Simulation summary

Hf<sub>3</sub>PdS<sub>6</sub> (space group R-3)
functional: r2SCAN meta-GGA
Fermi-level DOS including spin-orbit effects: 0.09 per eV per atom

TiWRu3Co2Ni (space group I212121)
functional: r2SCAN meta-GGA
density of states N(E) averaged over approximately E<sub>F</sub> ± 0.4 eV: 0.926 states/eV per atom

InSr<sub>2</sub>Zn<sub>3</sub> (space group Cm)
functional: r2SCAN meta-GGA
r2SCAN resistivity of a square wire of width 8 nm at room temperature, including any spin-orbit correction: 54.1 micro-ohm cm
r2SCAN Drude scattering time τ of electrons at room temperature, including any SOC correction: 8.7 fs
electrical resistivity due to phonon scattering at 77 K in the Ziman approximation, using r2SCAN with any correction for spin-orbit interaction: 9.70 micro-ohm cm
bare plasma frequency from the r2SCAN functional, after any correction for spin-orbit effects: 3.47 eV
relative increase in electron-phonon resistivity with temperature at room temperature in r²SCAN (spin-orbit correction included, if any): 0.344 % per K
ratio of the largest to the smallest principal resistivity: 2.21

Hg<sub>2</sub>(H<sub>4</sub>TeO<sub>6</sub>)(H<sub>6</sub>TeO<sub>6</sub>)·2H<sub>2</sub>O (space group P-1), (10-1) surface plane, outermost layer a half layer of H, subsurface H, HO, O, HO<sub>2</sub> (out of HO<sub>3</sub>), Hg and Te and, on the other side, outermost layer H, subsurface O (out of HO<sub>3</sub>), a half layer of H and H
functional: r2SCAN+rVV10
mean surface stress (f<sub>xx</sub> + f<sub>yy</sub>)/2 (tension positive): -0.1 N/m

C4H6N7NaO2 (space group P21/c), H vacancy, site 4e at 0.49 0.59 0.25
functional: r2SCAN+rVV10 with HSE06 band edges
number of unpaired electrons in the +1 charge state: 0.00
number of unpaired electrons in the 0 charge state: 1
number of unpaired electrons in the -1 charge state: 0.00

LaPd<sub>3</sub>(110)/TiS<sub>3</sub>(001) junction
functional: r2SCAN+rVV10
shortest interfacial contact distance: 2.36 Å
interfacial dipole shift: -1.50 eV

Al<sub>2</sub>FeSSe<sub>3</sub> (space group P1)
functional: r2SCAN meta-GGA
centroid of the occupied S 3p PDOS (E<sub>VBM</sub> = 0): -3.69 eV

IrNaO<sub>6</sub>Sr<sub>3</sub> (space group R-3c)
functional: r2SCAN shifted to the HSE06 gap
computed absorption onset relative to the band gap: 0.05 eV
photon energy at which the direct absorption coefficient reaches 10 μm⁻¹: 1.44 eV
ideal PCE at 0.5 μm absorber thickness (direct transitions only): 30.2 %

H2NiC2N4 (space group Pnnm), Bi substituting for Ni, 1 in 4
functional: optB88-vdW
total spin magnetic moment of the cell: 5 Bohr magnetons
highest spin magnetic moment among all atomic sites: 1.397 Bohr magnetons

palladium(II) bromide (space group C2/c), hole-type charge carriers
functional: HSE06 + SOC
Seebeck coefficient (1e+18 cm⁻³ doping, 600 K): 658 μV K⁻¹
Seebeck coefficient (1e+19 cm⁻³ doping, 600 K): 460 μV K⁻¹
Seebeck coefficient (1e+20 cm⁻³ doping, 600 K): 267 μV K⁻¹
Seebeck coefficient (1e+21 cm⁻³ doping, 600 K): 117 μV K⁻¹

Br<sub>3</sub>FeTl (space group Pnma)
functional: r2SCAN+U+rVV10
bulk/shear modulus ratio: 2.16
v<sub>l</sub>: 2.76 km s⁻¹
transverse acoustic velocity: 1.47 km s⁻¹
mean acoustic wave velocity: 1.65 km s⁻¹
characteristic Debye temperature Θ: 162 K
glass limit of κ<sub>lat</sub>: 0.35 W m⁻¹ K⁻¹

V<sub>3</sub>Sb(110)/tetragonal BaTiO<sub>3</sub>(110) junction
functional: r2SCAN+rVV10
remark: this method failed a lab check: work of separation
interface separation energy: 2.67 J/m2

Co<sub>2</sub>Ga<sub>3</sub>Sc<sub>2</sub> (space group C2/m)
functional: r2SCAN meta-GGA
number of 4p electrons per gallium atom in filled states: 2.4
normalized first moment of the occupied Ga 4p projected density of states about E<sub>F</sub>: -3.33 eV

Ag<sub>2</sub>LaMgZn<sub>2</sub> (space group P-3m1)
functional: HSE06 hybrid DFT
atomic volume: 21.4 Å3/atom

Rb<sub>2</sub>S<sub>3</sub>Si (space group C2/m)
functional: r2SCAN+rVV10
maximum phonon wavenumber: 626 cm^-1
frequency of the uppermost LO branch as q → 0: 626 cm^-1
first moment of the normalized phonon density of states: 201 cm^-1
Debye temperature from the mean phonon frequency: 385 K
widest phononic band gap: 92 cm^-1
zero-point energy (ZPE): 37.3 meV atom⁻¹

Au<sub>2</sub>PdTa (space group Pmmn)
functional: DFT (PBEsol)
E<sub>form</sub>: -0.25 eV per atom